{"formula": "La4AuAl", "sg": "P21/m", "xc": "DFT-r2SCAN", "DOS at EF [per eV per atom]": 1.02}
{"formula": "strontium indium ruthenium oxide Sr6InRu2O12", "sg": "C2/m", "xc": "DFT-r2SCAN", "DOS at EF [per eV per atom]": 0.22}
{"formula": "Zr2Sn", "sg": "P4/nmm", "xc": "DFT-r2SCAN", "DOS at EF [per eV per atom]": 0.60}
{"formula": "DyAgSi", "sg": "P-62m", "xc": "DFT-r2SCAN", "DOS at EF [per eV per atom]": 0.13}
{"formula": "Mg-Pt-Au-Ga compound Mg3Pt2AuGa3", "sg": "P-62m", "xc": "DFT-r2SCAN", "DOS at EF [per eV per atom]": 0.32}
{"formula": "La3Fe2Pd2Ge4", "sg": "Immm", "xc": "DFT-r2SCAN", "DOS at EF [per eV per atom]": 0.35}
{"formula": "double perovskite Sr2NiReO6", "xc": "r2SCAN+U", "DOS at EF [per eV per atom]": 0.39}
{"formula": "Hf2ZrCo", "sg": "Cmcm", "xc": "DFT-r2SCAN", "DOS at EF [per eV per atom]": 1.10}
{"formula": "strontium platinum phosphide Sr2PtP3", "sg": "Fmmm", "xc": "DFT-r2SCAN", "DOS at EF [per eV per atom]": 0.33}
{"formula": "La-Y-Pt compound La2Y2Pt3", "sg": "I213", "xc": "DFT-r2SCAN", "DOS at EF [per eV per atom]": 0.79}
{"formula": "scandium zirconium zinc nitride ScZr2ZnN", "sg": "P4/mmm", "xc": "DFT-r2SCAN", "DOS at EF [per eV per atom]": 0.44}
{"formula": "La-Y-Rh-Sn compound LaYRh4Sn2", "sg": "P-6m2", "xc": "DFT-r2SCAN", "DOS at EF [per eV per atom]": 0.52}
{"formula": "Ca-La-Fe compound CaLa3Fe", "sg": "Pm-3m", "xc": "DFT-r2SCAN", "DOS at EF [per eV per atom]": 0.95}
{"formula": "chromium zinc gallium nitride Cr4ZnGaN2", "sg": "P-6m2", "xc": "DFT-r2SCAN", "DOS at EF [per eV per atom]": 0.42}
{"formula": "rubidium lanthanum niobium oxide Rb2LaNb2O7", "sg": "Cmcm", "xc": "DFT-r2SCAN", "DOS at EF [per eV per atom]": 0.10}
{"formula": "Ti-V-Zn compound Ti5VZn2", "sg": "I4/mmm", "xc": "DFT-r2SCAN", "DOS at EF [per eV per atom]": 0.75}